Crystal & Symmetry & Case & Method & Mixing energy [meV/atom] & Interaction parameter [eV per shared site] & Density [g/cm³] & Volume above Vegard's law [%] \\
\hline
Cr$_{0.25}$Ti$_{0.75}$Rh$_{3}$ & Pm-3m & random alloy & DFT-r2SCAN & 6.9 & 0.147 & 10.72 & 0.0 \\
Mn$_{0.75}$Zn$_{0.25}$V$_{2}$O$_{4}$ & I4$_{1}$/a & random alloy & r2SCAN+U & 2.0 & 0.075 & 4.82 & 0.1 \\
Ta$_{0.75}$Sc$_{0.25}$CoGe & Pnma & random alloy & DFT-r2SCAN & 15.3 & 0.245 & 10.9 & -0.2 \\
Nb$_{0.762}$Ta$_{0.238}$Te$_{2}$ & C2/m & random alloy & r2SCAN+rVV10 & -0.1 & -0.002 & 7.66 & 0.0 \\